First-principles data

[Boltzmann equation in r²SCAN, with Ge's mass set to 28.1] wurtzite GeC (space group P63mc), temperature: 300, mass of: Ge, mass: 28.1: orientation-averaged phonon thermal conductivity at 300 K from the Boltzmann transport equation using r²SCAN and a modified mass for one element = 328.12 W/mK, lattice thermal conductivity along the most conductive direction at 300 K (BTE, r2SCAN, atomic mass of one element changed) = 340.12 W/mK, minimum over directions of the lattice thermal conductivity κ_l at 300 K from r2SCAN Boltzmann transport with mass substitution on one element = 304.11 W/mK, lattice thermal conductivity anisotropy κ_max/κ_min at 300 K with one element's mass changed (BTE, r2SCAN) = 1.12, r2SCAN BTE isotope-pure κ_ph at T = 300 K, averaged over directions, with one element assigned a different mass = 421.65 W/mK, average phonon linewidth-to-frequency ratio at 300 K from the r2SCAN Boltzmann transport equation with the mass of one element modified = 0.15 %